Calculated properties

HSE06 fit to orders run on Na6Li2Co5MnW6O28 (space group Cm), transition: Curie finished: Curie-Weiss temperature from HSE06 energy mapping = -146 K